Calculated properties

| crystal | space group | theory | shifted branch-point energy relative to the valence band maximum [eV] |
|---|---|---|---|
| Cd5SeS4 | R3m | derived from HSE06 and from an estimate of the branch point (r²SCAN) | 1.460 |